formula; space group; case; method; remark; result
1T-silicon ditelluride; P-3m1; -; PBEsol; doubtful: two programs disagree under PBEsol; resistivity times mean free path, ρλ (along c) 89.89 10⁻¹⁶ Ω m²
trigonal LaHfPt2Ge2; P-3m1; -; r²SCAN; -; resistivity times mean free path, ρλ (along c) 16.50 10⁻¹⁶ Ω m²
tetragonal Ba2SrInC; P4/mmm; at the lattice parameters of Ba2SrInO; r²SCAN; -; resistivity times mean free path, ρλ (along c) 10.50 10⁻¹⁶ Ω m²
HfTaB4; P6/mmm; -; r²SCAN; -; resistivity times mean free path, ρλ (along c) 9.760 10⁻¹⁶ Ω m²
CaPd2Ga3; P6/mmm; -; r²SCAN; -; resistivity times mean free path, ρλ (along c) 10.98 10⁻¹⁶ Ω m²
hexagonal ScHf3Zr2; P-62m; -; r²SCAN; -; resistivity times mean free path, ρλ (along c) 24.13 10⁻¹⁶ Ω m²
Sr2CaCu; P4mm; -; PBEsol; -; "resistivity times mean free path, ρλ (along c) 18.30 10⁻¹⁶ Ω m²; Poisson's ratio (Hill average) 0.257; longitudinal speed of sound in a polycrystal 3.312 km/s; transverse speed of sound in a polycrystal 1.894 km/s; elastic Debye temperature 191.9 K"
trigonal Zn2InSb2; P-3m1; -; r²SCAN; -; resistivity times mean free path, ρλ (along c) 24.27 10⁻¹⁶ Ω m²
tetragonal CaNiSiGe2; I4mm; at the lattice parameters of CaPtSiGe2; PBEsol; -; resistivity times mean free path, ρλ (along c) 18.23 10⁻¹⁶ Ω m²
MoAl5; P-62m; -; r²SCAN; -; resistivity times mean free path, ρλ (along c) 9.249 10⁻¹⁶ Ω m²
SnGe2C; R3m; -2% biaxial strain in the (0001) plane; PBEsol; -; "resistivity times mean free path, ρλ (along c) 130.8 10⁻¹⁶ Ω m²; energy relative to the unstrained cell 10.36 meV/atom; mean in-plane stress, positive in tension -4.350 GPa"
hexagonal SrMgGa4; P-6m2; -; r²SCAN; -; resistivity times mean free path, ρλ (along c) 28.10 10⁻¹⁶ Ω m²
BaZn2Ge2; Fmmm; -; PBEsol; doubtful: it relaxed to a cell whose proportions differ from the given one's by over 8%; resistivity times mean free path, ρλ (along c) 42.10 10⁻¹⁶ Ω m²
tetragonal Ca2RuN2; I4/mmm; -; r²SCAN; -; resistivity times mean free path, ρλ (along c) 22.93 10⁻¹⁶ Ω m²